DFT results

## ZrFeNi2Pd2 in Imm2, No. 44
r2SCAN-L results
remark: doubtful: it includes the strain energy of another functional's geometry
excess enthalpy over a mechanical mixture of F-43m ZrFeNi4 and F-43m ZrFePd4: -2.602 meV/atom